First-principles data

Ag7In12Sr2 (space group P-6, no. 174) | DFT (r2SCAN) | states at the Fermi level per eV per atom of its element (Sr 4d): 0.38 | states at the Fermi level per eV per atom of its element (Ag 4d): 0.055 | states at the Fermi level per eV per atom of its element (In 5s): 0.10 | states at the Fermi level per eV per atom of its element (In 5p): 0.39
FePtTiZn (space group F-43m, no. 216) | DFT (r2SCAN) | energy above hull: 101 meV/atom | cohesive energy: 4.61 eV/atom | density: 10.81 g/cm³ | formation energy with spin-orbit coupling: -0.484 eV/atom
CuLa2O6Zn (space group R-3, no. 148) | DFT (r2SCAN) | interband ε2 (0.5 eV): 8.2 | interband ε2 (0.75 eV): 2.8 | interband ε2 (1 eV): 3.3 | interband ε2 (1.25 eV): 15 | interband ε2 (1.5 eV): 15 | interband ε2 (2 eV): 6.5
Cu2ScSi2 (space group I4/mmm, no. 139), substitutional titanium on the scandium site (Ti_{Sc}), 1 in every 5 substituted | DFT (r2SCAN) | density of states within about 0.4 eV of the Fermi level: 0.250 states/eV per atom
MnSb4Se7 (space group C2/m, no. 12) | r2SCAN+rVV10 | energy above hull: 14 meV/atom | cohesive energy: 3.18 eV/atom | density: 5.71 g/cm³ | formation energy with spin-orbit coupling: -0.375 eV/atom
C13H10Cl2N2PtS (space group P-1, no. 2) | r2SCAN+rVV10 | electron density of states mass: 13 m_e | effective density of conduction states at 300 K: 1.2e+21 per cm³ | distance to the next conduction band: 0.17 eV | hole mass: 8.0 m_e | hole density of states mass: 8.3 m_e | effective density of valence states at 300 K: 6e+20 per cm³
BiLiSr (space group Pnma, no. 62) | r2SCAN shifted to the HSE06 gap + SOC | calculated onset above band gap: 0.44 eV | onset of direct absorption at 10 per μm: 1.76 eV | direct absorption at 589 nm: 20 per μm | efficiency of an ideal solar cell 0.5 μm thick by direct absorption: 13.0 %
F2N5PS3(13-41) surface (space group R3m, no. 160) | r2SCAN+rVV10 | surface energy: 0.1 J/m²
ordered MgIn1.5Ga0.5O4 (space group R-3m, no. 166), neutral magnesium on the indium site (Mg_{In}), calculated in a cell of 56 atoms | DFT (r2SCAN) | mean outward shift of the defect site's first shell of neighbours: -0.052 Å | largest shift of a host atom: 0.074 Å
Pnma Ca2Sn(001) on P21/c TaON(100) | r2SCAN+rVV10 | work of separation: 1.35 J/m² | shortest distance across: 2.20 Å | interface dipole: -2.26 eV
KSmTe2 (space group R-3m) | r2SCAN+rVV10 (remark: without LO-TO splitting) | highest zone-center phonon frequency: 151 cm⁻¹
Pb4S6Si (space group Cc, no. 9) | hybrid DFT (HSE06) | calculated least direct gap: 2.52 eV
AlLaMgN4Si (space group I-4, no. 82) | PBEsol, at the ground state's structure | estimated depth of Ce³⁺'s 5d level below the conduction band: 0.18 eV
AgCrS2 (space group R3m, no. 160) | r2SCAN shifted to the HSE06 gap | refractive index at long wavelengths: 2.90 | electronic permittivity: 8.42 | refractive index at 589 nm: 3.30 | birefringence at long wavelengths: 0.077 | birefringence at 589 nm: 0.089 | onset of direct absorption at 1 per μm: 2.57 eV
rock-salt YBi (space group Fm-3m), electrons | HSE06 + SOC | Seebeck coefficient at 600 K (doping 1e+18 per cm³): -13 μV/K | Seebeck coefficient at 600 K (doping 1e+19 per cm³): -13 μV/K | Seebeck coefficient at 600 K (doping 1e+20 per cm³): -13 μV/K | Seebeck coefficient at 600 K (doping 1e+21 per cm³): -16 μV/K
Sr2Sb2O2Se3 (space group C2/m), F on O's site | r2SCAN with HSE06 band edges (remark: By its imaginary polar vibration the perfect crystal would distort at 0 K, and these numbers are for the undistorted form) | zero phonon line (hole capture at charge 0): 0.81 eV | relaxation energy (hole capture at charge 0): 0.78 eV | mean phonon energy (hole capture at charge 0): 13 meV | lower bound on the Huang Rhys factor (hole capture at charge 0): 59.0 | classical barrier to nonradiative capture (hole capture at charge 0): 0.00 eV
Ag2CaF8Ge (space group P2/m, no. 10) | DFT (r2SCAN) | energy above hull: 81 meV/atom | cohesive energy: 4.08 eV/atom | density: 4.51 g/cm³
CdCl3Li (space group Cmc21, no. 36) | vdW-DF-C09 | hole mass (harmonic mean over directions): 1.259 m_e
Ni3Pt (space group C2/m, no. 12) | DFT (r2SCAN) (remark: metallic, and in good metals electrons carry most of the heat) | bulk over shear modulus: 2.13 | longitudinal sound speed: 5.16 km/s | transverse sound speed: 2.77 km/s | mean sound speed: 3.10 km/s | Debye temperature: 403 K | minimum lattice thermal conductivity: 1.1 W/(m K)
Ca5GeZn4 (space group P4/mmm, no. 123) | DFT (r2SCAN) | shear modulus: 23.6 GPa | Young's modulus: 59.0 GPa | Poisson ratio: 0.25 | density: 3.67 g/cm³ | hydrostatic bulk modulus: 38.9 GPa | universal anisotropy index: 1.3
AlCInSc2 (space group P4/mmm, no. 123) | PET-OMAD-S (machine-learned potential) | volume: 17 Å³ per atom
ordered Sn0.4Ge0.2Si0.4(001) surface (space group C2/m, no. 12), H-capped slab of thickness 11.5 Å | hybrid DFT (HSE06) | surface electron affinity: 3.7 eV
Ba5Ag2F12 (space group C2/m) | DFT (r2SCAN) | volume: 20 Å³ per atom
Cu2MgY2 (space group P4/mbm, no. 127) | DFT (r2SCAN) | field gradient Vzz (Y): -2.72 ×10²¹ V/m² | field gradient's asymmetry (Y): 0.56 | field gradient Vzz (Mg): 1.15 ×10²¹ V/m² | field gradient's asymmetry (Mg): 0.00 | quadrupole coupling size (Mg): 5.54 MHz | highest NQR line (Mg): 1.66 MHz